With r2SCAN+U, we obtain for MnO$_{5}$PZn (C2/c, #15) a separation of the two highest valence bands in the VBM spin channel of 0.01 eV. With r2SCAN+U, we obtain for the magnesium cobalt oxide MgCo$_{4}$O$_{8}$ (C2/m, #12) a separation of the two highest valence bands in the VBM spin channel of 0.07 eV. With r2SCAN+rVV10, we obtain for the cesium yttrium manganese telluride CsYMnTe$_{3}$ (Cmcm, #63) a separation of the two highest valence bands in the VBM spin channel of 0.05 eV. With r2SCAN, we obtain for the rubidium mercury neptunium oxide Rb$_{3}$HgNp$_{2}$O$_{9}$ (P$\bar{3}$m1, #164) a separation of the two highest valence bands in the VBM spin channel of 0.22 eV and an absolute energy difference between the majority- and minority-spin VBMs of 0.17 eV.